Simulation summary

HSE06 predicts that the S-F pair (S_O–F_i) in α-quartz SiO2 (P3221) (remark: S_O–F_i(+3) can rearrange into a lower defect; S_O–F_i(+3) may not be converged; the host may rearrange around S_O–F_i(+3); S_O(+2) may not be converged; the host may rearrange around S_O(+2); F_i(+1) can rearrange into a lower defect; F_i can rearrange into a lower defect) has an E_bind (p-type limit, EF = Ev, isolated defects minus complex) of 2.18 eV. HSE06 gives Al on Hf's site next to F on O's site in HfO2 (Pca21) an E_bind (EF = Ev + Eg/2, isolated defects minus complex) of 0.59 eV and an E_bind (neutral defects, isolated defects minus complex) of 5.22 eV. r²SCAN predicts that the Li-Li pair (Li_Ga–Li_Ga) in GaN (remark: the host may rearrange around Li_Ga–Li_Ga(0)) has an E_bind (Li_Ga (q = 0) + Li_Ga (q = 0) → (Li_Ga–Li_Ga) (q = 0), isolated defects minus complex) of 0.87 eV. PBE0 predicts that the Mg-Sn pair (Mg_Ga–Sn_Ga) in β-Ga2O3 has an E_bind (Mg_Ga (q = 0) + Sn_Ga (q = +1) → (Mg_Ga–Sn_Ga) (q = +1), isolated defects minus complex) of 0.18 eV and an E_bind (Mg_Ga (q = -1) + Sn_Ga (q = +1) → (Mg_Ga–Sn_Ga) (q = 0), isolated defects minus complex) of 0.48 eV. HSE06 gives the P-Re pair (P_S–Re_Mo) in 2H-MoS2 (P63/mmc) (remark: the donor level of Re_Mo is probably too deep) an E_bind (p-type limit, EF = Ev, isolated defects minus complex) of 0.71 eV, an E_bind (EF = Ev + Eg/2, isolated defects minus complex) of 0.71 eV and an E_bind (neutral defects, isolated defects minus complex) of 1.72 eV. r²SCAN gives the Ti-vacancy pair (Ti_In–V_In) in bixbyite In2O3 (remark: the host may rearrange around Ti_In–v_In(+1)) an E_bind (Ti_In (q = +1) + V_In (q = 0) → (Ti_In–V_In) (q = +1), isolated defects minus complex) of 0.57 eV. HSE06 predicts that the S-Zn pair (S_O–Zn_i) in ZnO has an E_bind (EF = Ev + Eg/2, isolated defects minus complex) of 0.24 eV, an E_bind (n-type limit, EF = Ec, isolated defects minus complex) of 0.24 eV and an E_bind (neutral defects, isolated defects minus complex) of 0.24 eV. PBE0 predicts that the B-O pair (B_Si–O_i) in beta-Si3N4 (remark: B_Si–O_i(0) can rearrange into a lower defect; B_Si–O_i can rearrange into a lower defect) has an E_bind (B_Si (q = 0) + O_i (q = 0) → (B_Si–O_i) (q = 0), isolated defects minus complex) of 1.14 eV. HSE06 gives Si on Al's site next to a vacancy of Al in wurtzite AlN (P63mc) (remark: v_Al can rearrange into a lower defect) an E_bind (p-type limit, EF = Ev, isolated defects minus complex) of -0.43 eV, an E_bind (EF = Ev + Eg/2, isolated defects minus complex) of 1.78 eV, an E_bind (n-type limit, EF = Ec, isolated defects minus complex) of 1.71 eV and an E_bind (neutral defects, isolated defects minus complex) of 4.61 eV. HSE06 gives the Ca-H pair (Ca_Zr–H_i) in monoclinic ZrO2 an E_bind (Ca_Zr (q = -2) + H_i (q = +1) → (Ca_Zr–H_i) (q = -1), isolated defects minus complex) of 0.74 eV and an E_bind (Ca_Zr (q = -2) + H_i (q = -1) → (Ca_Zr–H_i) (q = -3), isolated defects minus complex) of -0.19 eV. HSE06 gives N on O's site next to Ta on Sn's site in rutile SnO2 (P42/mnm) an E_bind (EF = Ev + Eg/2, isolated defects minus complex) of -0.17 eV, an E_bind (n-type limit, EF = Ec, isolated defects minus complex) of 0.78 eV and an E_bind (neutral defects, isolated defects minus complex) of 1.13 eV. r²SCAN gives Sn on In's site next to a vacancy of Zn in InGaZnO4 (P2/m) (an ordered alloy) (remark: Sn_In–v_Zn can rearrange into a lower defect) an E_bind (Sn_In (q = +1) + V_Zn (q = -2) → (Sn_In–V_Zn) (q = -1), isolated defects minus complex) of 0.71 eV. HSE06 gives the Al-B pair (Al_Si–B_Si) in 4H-SiC (P63mc) an E_bind (p-type limit, EF = Ev, isolated defects minus complex) of 0.43 eV, an E_bind (EF = Ev + Eg/2, isolated defects minus complex) of -0.48 eV, an E_bind (n-type limit, EF = Ec, isolated defects minus complex) of -0.48 eV and an E_bind (neutral defects, isolated defects minus complex) of 0.43 eV. r²SCAN gives Ta on Hf's site next to Y on Hf's site in HfZrO4 (Pc) (an ordered alloy) (remark: some electrons of Ta_Hf–Y_Hf(-4) may be the host's own; some electrons of Ta_Hf(-3) may be the host's own) an E_bind (Ta_Hf (q = -3) + Y_Hf (q = -1) → (Ta_Hf–Y_Hf) (q = -4), isolated defects minus complex) of -0.28 eV. HSE06 gives the N-N pair (N_Si–N_Si) in Si an E_bind (N_Si (q = 0) + N_Si (q = 0) → (N_Si–N_Si) (q = 0), isolated defects minus complex) of 2.67 eV. HSE06 gives the Ga-vacancy pair (Ga_Al–V_Al) in theta-Al2O3 (C2/m) an E_bind (Ga_Al (q = 0) + V_Al (q = 0) → (Ga_Al–V_Al) (q = 0), isolated defects minus complex) of -0.17 eV, an E_bind (Ga_Al (q = 0) + V_Al (q = -1) → (Ga_Al–V_Al) (q = -1), isolated defects minus complex) of -0.17 eV and an E_bind (Ga_Al (q = 0) + V_Al (q = -2) → (Ga_Al–V_Al) (q = -2), isolated defects minus complex) of 0.14 eV.